Calculations on monoclinic Ag₅Sn in C2, No. 5 with r²SCAN yield a calculated band gap of 0.00 eV.
With HSE06+D3, we obtain for Ca2Si in P63/mmc a calculated band gap of 0.66 eV. In experiments on Ca2Si (Pnma), the band gap is 0.9 eV (298 K).
Calculations on SrMgPd2Ga in I-4m2 with r²SCAN yield a calculated band gap of 0.00 eV.
Calculations on TaWMo2Se8 in P-6m2 (-3% biaxial strain in the (0001) plane) with r²SCAN yield a calculated band gap of 0.00 eV.
Calculations on tetragonal Hg₂CdZnS₄ in I-42m, No. 121 with r²SCAN yield a calculated band gap of 0.76 eV.
With DD-RSH-CAM with spin-orbit coupling, we obtain for Ruddlesden-Popper Ba2SnO4 in I4/mmm a calculated band gap of 5.72 eV.
Calculations on the (001) surface of YIrSn in Pnma (11.9 Å film) with HSE yield a calculated band gap of 0.00 eV.
Calculations on tetragonal Zn₂SnGeN₄ in I-4, No. 82 (+0.5% [001] uniaxial strain) with HSE yield a calculated band gap of 2.01 eV.
Calculations on TlLaTe2 in R3m (on the lattice of KLaTe2) with MS2 yield a calculated band gap of 1.23 eV.
Calculations on monoclinic Ba(O₂)₃ in C2/c, No. 15 with HSE yield a calculated band gap of 1.23 eV.
With HSE, we obtain for Cs2Se3 in Cmc21 a calculated band gap of 1.65 eV.
Calculations on K2PdSb2 in Cmcm with r2SCAN+rVV10 yield a calculated band gap of 0.85 eV.